Computed values

r²SCAN run on Ca3RuN3 in Cmcm finished: total spin moment = 0.00 μB/formula unit
r²SCAN run on K2S in Fm-3m finished: total spin moment = 0.00 μB/formula unit
BEEF-vdW run on K2PuCl6 in C2/m finished: total spin moment = 4.00 μB/formula unit
r2SCAN+U run on CuFeO3 in Cmmm finished: total spin moment = 0.00 μB/formula unit
r²SCAN run on Cs4SnGe8 in I4mm finished: total spin moment = 0.00 μB/formula unit
r²SCAN run on GdSn2NbV8O28 in P-1 (remark: the magnetic order is undecided) finished: total spin moment = 7.00 μB/formula unit
r2SCANh run on Na4MgSi2Se6 in C2 finished: total spin moment = 0.00 μB/formula unit
r²SCAN run on Pt19Ag6Au5B4 in P1 finished: total spin moment = 0.00 μB/formula unit